According to DFT (r2SCAN), Ba$_2$Pd$_4$AgGa$_3$ in P-4m2 has an elastic constant (C11) of 101 GPa, an elastic constant (C12) of 54.8 GPa, an elastic constant (C13) of 69.6 GPa, an elastic constant (C33) of 105 GPa, an elastic constant (C44) of 22.2 GPa and an elastic constant (C66) of 9.7 GPa.

At the DFT (r2SCAN) level, Ti$_2$MnRh$_9$ in P4/mmm shows an elastic constant (C11) of 356 GPa, an elastic constant (C12) of 181 GPa, an elastic constant (C13) of 182 GPa, an elastic constant (C33) of 356 GPa, an elastic constant (C44) of 170 GPa and an elastic constant (C66) of 172 GPa.